Calculated properties

uranous-uranic oxide in P-62m; DFT-r2SCAN; unit cell volume 165.8 Å³; number of atoms in the cell 11; volume per atom 15.07 Å³